vysotskite (palladium sulfide) by r2SCAN0 -> unit cell volume 273.6 Å³, number of atoms in the cell 16